Fe$_{4}$NiGa (C2/m) by r²SCAN => magnetic moment per formula unit 11.01 μB
MgYCo$_{4}$ (F$\bar{4}$3m) by mBEEF => magnetic moment per formula unit 4.93 μB
BaAgCrF$_{6}$ (P$\bar{3}$1c) by PBE+U (remark: another spin order may be lower) => total magnetic moment 3.00 μB/formula unit
VWReB$_{6}$ (R$\bar{3}$m) by r2SCAN+rVV10 => magnetic moment 0.00 μB/formula unit
PdAu$_{3}$Tl$_{2}$Sb$_{2}$ (Pm) by PBEsol => total spin moment 0.00 μB per formula unit
Nb$_{3}$Mn$_{3}$C (I4$_{1}$md) by r²SCAN => magnetic moment 2.23 μB per formula unit
TiTaIrPt (I$\bar{4}$m2) by r²SCAN => magnetic moment per formula unit 0.00 μB
hafnium ditelluride (HfTe$_{2}$) (P$\bar{3}$m1) by optB86b-vdW => magnetic moment 0.00 μB/formula unit
Mg$_{2}$ZnCu$_{2}$O$_{5}$ (Imm2) by r²SCAN (remark: another spin order may be lower) => M$_{tot}$ 2.0 μB per formula unit
4Hb-tantalum disulfide by r2SCAN+rVV10 (remark: the magnetic order is undecided) => M$_{tot}$ 0.00 μB per formula unit
KFe$_{12}$Sn$_{3}$Sb$_{3}$ (P$\bar{6}$2m) by r²SCAN => total magnetic moment per formula unit 31.32 μB
Ca3Si4 (Imma) by r²SCAN => magnetic moment 0.00 μB per formula unit
Hg$_{3}$CdGa$_{2}$S$_{2}$Cl$_{6}$ (P$\bar{1}$) by HSEsol => magnetic moment per formula unit 0.00 μB
Fe$_{3}$Ni$_{3}$Sb$_{2}$As (P$\bar{6}$) by optB88-vdW (remark: not the ground state) => net magnetic moment 6.96 μB per formula unit
MoZn5 (P-3m1) by r²SCAN => magnetic moment per formula unit 0.00 μB
Ag3MnF6 (C2/m) by r2SCAN+U (remark: the magnetic order is undecided) => total magnetic moment per formula unit 0.00 μB